Computed values

| formula | symmetry | functional | result |
|---|---|---|---|
| Mg3PtGa3Ge2 | P-62m | r²SCAN | energy above the ground-state hull 7 meV per atom; E_coh 3.40 eV per atom; electronic density of states at the Fermi level N(EF) 0.17 per eV per atom; unrenormalised electronic heat capacity coefficient 3.51 mJ/(mol K²); theoretical density 6.53 g/cc; E_form (SOC) -0.391 eV per atom |
| Ca3YMn4O12 | Pm | r²SCAN+U | energy above the ground-state hull 2 meV per atom; electronic density of states at the Fermi level N(EF) 0.11 per eV per atom; unrenormalised electronic heat capacity coefficient 5.4 mJ/(mol K²); theoretical density 4.87 g/cc |